DFT results

[r²SCAN] Na2RuNbO6 in P21/c: maximum spin moment within an atomic sphere = 1.43 Bohr magnetons, splitting between spin-up and spin-down bands averaged over the top 1 eV of filled states = 0.014 eV, average spin splitting within 1 eV above the conduction band minimum = 0.007 eV, stabilization energy of the best altermagnetic state over the best competing magnetic state = -4.2 meV per magnetic atom
[r²SCAN] WMnPt6 in P4/mmm: maximum spin moment within an atomic sphere = 4.24 Bohr magnetons
[r²SCAN] La3NiGeS7 in P1: maximum spin moment within an atomic sphere = 1.02 Bohr magnetons
[r2SCAN+U+rVV10] RbTlFe2Cl8 in C2/m: maximum spin moment within an atomic sphere = 3.90 Bohr magnetons